cubic Sc2RuNi (Fm-3m, no. 225) was studied in r2SCAN, where its unit-cell volume equals 254.5 Å³ and its number of formula units Z equals 4.
orthorhombic PtSeCl (Pmmn, no. 59) was studied in rev-vdW-DF2, where its unit-cell volume (6 atoms) equals 133.9 Å³.